DFT (r2SCAN) run on Ba₂CaAlSn₂ (Ibam, No. 72) finished: volume of the unit cell = 841.2 Å³, number of atoms in the cell = 24